DFT results

1. VSnO4(010) slab (No. 65), terminated by O over SnVO2, from the bulk band edges: HSE06 surface electron affinity 4.74 eV